LaZnSn intermetallic in P6_3/mmc, hexagonal, positive charge carriers (holes) by HSE06 + spin-orbit coupling => thermopower at 300 K for a doping level of 1e+18 cm⁻³ -17 uV/K, thermopower at 300 K for a doping level of 1e+19 cm⁻³ -17 uV/K, thermopower at 300 K for a doping level of 1e+20 cm⁻³ -18 uV/K
silver palladium oxide (AgPdO2) in P2/m, monoclinic, positive charge carriers (holes) by HSE06 + spin-orbit coupling => thermopower at 300 K for a doping level of 1e+18 cm⁻³ 614 uV/K, thermopower at 300 K for a doping level of 1e+19 cm⁻³ 417 uV/K, thermopower at 300 K for a doping level of 1e+20 cm⁻³ 229 uV/K, thermopower at 300 K for a doping level of 1e+21 cm⁻³ 77 uV/K
TlIO4 in I4_1/a, tetragonal, electrons as charge carriers by r2SCAN + spin-orbit coupling => thermopower at 300 K for a doping level of 1e+18 cm⁻³ -581 uV/K, thermopower at 300 K for a doping level of 1e+19 cm⁻³ -384 uV/K, thermopower at 300 K for a doping level of 1e+20 cm⁻³ -196 uV/K, thermopower at 300 K for a doping level of 1e+21 cm⁻³ -62 uV/K
potassium nickel sulfide (K2Ni3S4) in Fddd, orthorhombic, electrons as charge carriers by HSE06 + spin-orbit coupling => thermopower at 300 K for a doping level of 1e+18 cm⁻³ -658 uV/K, thermopower at 300 K for a doping level of 1e+19 cm⁻³ -460 uV/K, thermopower at 300 K for a doping level of 1e+20 cm⁻³ -267 uV/K, thermopower at 300 K for a doping level of 1e+21 cm⁻³ -96 uV/K